Calculated properties

formula & symmetry & method & result \\
\hline
CaAg4Cl6 & Cm, no. 8 & r2SCAN+rVV10 & volume of the conventional unit cell 501.2 Å³; number of atoms in the cell 22 \\
C2H6Cd & P2_1/c, no. 14 & rVV10 & volume of the unit cell (36 atoms) 371.2 Å³ \\
In5PAs3Sb & R3m & PET-MAD-S 1.6 (machine-learned potential) & volume of the conventional unit cell (hexagonal axes) 872.0 Å³; number of formula units Z 3 \\
CsAsF6 & R-3 & PET-OMAD-S (machine-learned potential) & unit cell volume (hexagonal axes, 24 atoms) 426.5 Å³; volume per atom 17.77 Å³ \\
Mg4NiPdGe2 & P-6m2, no. 187 & PBEsol & volume of the unit cell 135.3 Å³; number of atoms in the cell 8 \\
PdPO4 & C2/c, no. 15 & r2SCAN & unit cell volume (Z = 4) 273.6 Å³ \\
In9Al2GaAs12 & Cm & PBE & unit-cell volume 1349 Å³; number of formula units Z 2; volume per atom 28.10 Å³ \\
Ba2Mn2OSe2F2 & I4/mmm, no. 139 & r2SCAN & unit-cell volume (Z = 2) 357.5 Å³ \\
Ni4GeSi3 & Amm2, no. 38 & PBEsol & unit cell volume 187.1 Å³; number of formula units Z 2 \\
In8SeS4Te3 & Cmm2, no. 35 & PBEsol & unit-cell volume 866.4 Å³; number of atoms in the cell 32; volume per atom 27.07 Å³ \\
NiCmO3 & Pnma, no. 62 & r2SCAN+U & conventional cell volume 223.6 Å³; number of atoms in the cell 20 \\
Hg3S2Te & C2, no. 5 & rVV10 & unit cell volume (12 atoms) 336.4 Å³ \\
InAt3 & C2/m, no. 12 & r2SCAN+D3(BJ) & unit-cell volume 688.0 Å³; number of formula units Z 4 \\
Sr4PtAs2 & I-42d, no. 122 & HSE06 & unit cell volume (28 atoms) 836.1 Å³; volume per atom 29.86 Å³ \\
CrB3O6 & P6_3/mmc, no. 194 & r2SCAN+U & conventional cell volume (20 atoms) 244.4 Å³ \\
Co3Ga2Al & P4/mmm & BEEF-vdW & cell volume 71.40 Å³; number of atoms in the cell 6; volume per atom 11.90 Å³ \\